Computed values

Hf₃MnPt₁₂ (space group P4/mmm, no. 123) by r2SCAN → nearest neighbours (Hf–Pt) 2.78 Å, nearest neighbours (Mn–Pt) 2.79 Å, nearest neighbours (Pt–Pt) 2.79 Å
Hf3Pd4Bi2Sb2 (space group I-42m) by r2SCAN → electrons per atom (filled shells, Hf 5d) 2.9, band centre from the valence band top (filled shells, Hf 5d) -2.66 eV, electrons per atom (filled shells, Pd 4d) 9.2, band centre from the valence band top (filled shells, Pd 4d) -4.04 eV, electrons per atom (filled shells, Bi 6s) 1.7, band centre from the valence band top (filled shells, Bi 6s) -11.32 eV
BaSrMgMoO₆ (space group F-43m, no. 216) by PBEsol → lowest optical phonon at the zone centre (negative if imaginary) -67.61 cm⁻¹, mean electronic relative permittivity 4.928, long-wavelength refractive index (mean over directions) 2.220, birefringence (extraordinary less ordinary index) 0.000
MgYIr₂In₂ (space group P-3m1, no. 164) by HSE06 → elastic constant C33 99.60 GPa, elastic constant C44 33.96 GPa, Poisson's ratio (Hill average) 0.377, longitudinal speed of sound in a polycrystal 3.716 km/s, transverse speed of sound in a polycrystal 1.652 km/s, elastic Debye temperature 205.5 K
Tl₂ZnPu₃O₁₂ (space group P-1, no. 2) by r²SCAN+U → net spin moment (with spin-orbit coupling) 1.87 μB per formula unit
Ga₂Sn₂Bi (space group P4/mbm, no. 127) by r²SCAN+rVV10 → width of hyperbolic range 0.00 eV, mean interband ε2 from 800 to 2500 nm 124
MoFePtNi (space group I-4m2, no. 119) by PBEsol → density of states within about 0.2 eV of the Fermi level 0.969 states/eV per atom, mean Fermi velocity 2.832 10⁵ m/s, spin polarisation near the Fermi level -28.36 %, shear modulus (Hill average) 111.2 GPa, Young's modulus (Hill average) 291.5 GPa, elastic constant C11 319.6 GPa
InVO₄ (space group I4₁/amd, no. 141) by r2SCAN → highest polar longitudinal frequency 953 cm-1
Ca₅Zn₂Sb (space group I4/mcm, no. 140) by r2SCAN → states at the Fermi level 0.66 per eV per atom
RbK₂TbV₂O₈ (space group P-3m1, no. 164), (0001) facet by r2SCAN (remark: 4f levels left out) → surface ionization energy 6.18 eV
Sc₂HfCo₅B₂ (space group P4/mbm, no. 127) by r2SCAN → hydrostatic bulk modulus 164 GPa
Sc4FeAl (space group C2/c) by r2SCAN → mean Bader basin volume (Sc) 15.2 Å³, mean Bader basin volume (Fe) 26.6 Å³, mean Bader basin volume (Al) 39.8 Å³
LaPtO₃ (space group P2₁/m, no. 11) by r2SCAN → states at the Fermi level per eV per atom of its element (La 5d) 0.035, states at the Fermi level per eV per atom of its element (La 4f) 0.021, states at the Fermi level per eV per atom of its element (Pt 5d) 0.53, states at the Fermi level per eV per atom of its element (O 2p) 0.19
Ga₃O₃(PO₄) (space group R3m, no. 160), N_O, Wyckoff position 3a (0, 0, 0.82) by r²SCAN with HSE06 band edges → emission width at 300 K (electron capture at charge 0) 0.76 eV
Ca₂FeIr₃Ga₄ (space group P-4m2, no. 115) by r²SCAN + spin-orbit coupling → orbital moments (spins along c, Fe) 0.093 μB, orbital moments (spins along a, Fe) 0.083 μB
monolayer InOCl stacked on monolayer ZrS₂ by r²SCAN+rVV10 with HSE06 band edges (remark: this method failed a lab check: barrier for holes) → hole barrier from the lower sheet into the upper 1.70 eV
C12H8Cl2N4Ni (space group Fdd2) by r²SCAN+rVV10 → magnetisation 0.076 T
cubic NiAl (110)/cubic Li₂Te (110) stack, lattice match 3 by r²SCAN+rVV10 (remark: this method failed a lab check: work of separation) → work of separation 0.736 J/m²
amorphous 36.8La₂O₃·52.9HfO₂·10.3Bi₂O₃ by r²SCAN+rVV10 (remark: a learned potential made the glass) → harmonic heat capacity (100 K) 0.143 J/(g K), harmonic heat capacity (150 K) 0.200 J/(g K), harmonic heat capacity (200 K) 0.241 J/(g K), harmonic heat capacity (250 K) 0.270 J/(g K), harmonic heat capacity (300 K) 0.289 J/(g K), harmonic heat capacity (400 K) 0.313 J/(g K)
La₆CrGe₂Se₁₄ (space group P1, no. 1) by r²SCAN+rVV10 shifted to the HSE06 gap → calculated onset above band gap 0.09 eV, onset of direct absorption at 10 per μm 3.40 eV, direct absorption at 589 nm 4.4 per μm, efficiency of an ideal solar cell 0.5 μm thick by direct absorption 22.2 %
Ba3Sn3Bi4 (space group Cmmm) by r2SCAN → volume 35.9 Å³ per atom
MnPd₆As (space group P4/mmm, no. 123) by r2SCAN → shear modulus 43.9 GPa, Young's modulus 121 GPa, Poisson ratio 0.38, density 10.7 g/cm³, hydrostatic bulk modulus 167 GPa, universal anisotropy index 1.3
YCo5 (space group P6/mmm), (21-31) surface by r2SCAN → surface energy 2.05 J/m²
Yb2O2Se (space group P-3m1) by PBEsol → lowest optical phonon at the zone centre (negative if imaginary) 94.82 cm⁻¹
B₄C (space group Cm, no. 8), (0 2 1) facet by r2SCAN (remark: may be polar) → surface energy 3.40 J/m²
Li₄Ta₃NbO₁₂ (space group R3, no. 146), N_O, 9b lattice site, (x, y, z) = (0.05, 0.34, 0.61), growth limit where this defect forms most easily by r²SCAN with HSE06 band edges → formation energy with Fermi level in mid gap 2.13 eV
Y₅Ru₄Pt (space group P4/mmm, no. 123) by r2SCAN → absorption of a small sphere in water (400 to 700 nm) 20 μm²/μm³, absorption of a small sphere in water (700 to 1350 nm) 6.6 μm²/μm³
LiSrTeBr (space group R-3m, no. 166) by r²SCAN+rVV10 → field gradient Vzz (Li) 0.00 ×10²¹ V/m², field gradient Vzz (Sr) 1.81 ×10²¹ V/m², field gradient's asymmetry (Sr) 0.00, quadrupole coupling size (Sr) 13.4 MHz, highest NQR line (Sr) 2.23 MHz, field gradient Vzz (Te) -0.23 ×10²¹ V/m²
Cd₂InBi₅ (space group C2/m, no. 12), (2 1 -1) facet by r²SCAN+rVV10 (remark: perhaps lowered by a distortion) → surface energy 0.44 J/m²
Ca₄MgSe₅ (space group R-3m, no. 166) by r²SCAN+rVV10 (remark: without LO-TO splitting) → highest zone-center phonon 290 cm⁻¹
ZnTe (space group F-43m) by HSE06+D3 → calculated band gap 2.43 eV; vs experiment: band gap 2.26 eV (298 K)
TiWAlC (space group P-6m2, no. 187) by PET-MAD-S 1.6 (machine-learned potential) → bulk modulus 164 GPa